Calculated properties

Compound & Space group & Method & Elastic stiffness C44 [GPa] & Elastic stiffness C55 [GPa] & Elastic stiffness C66 [GPa] & Elastic stiffness C15 [GPa] & Elastic stiffness C25 [GPa] & Elastic stiffness C35 [GPa] \\
\hline
monoclinic Cu$_{2}$Ge$_{2}$As$_{3}$P & C2 & r²SCAN & 39.8 & 16.8 & 36.2 & 2.2 & -3.9 & 5.9 \\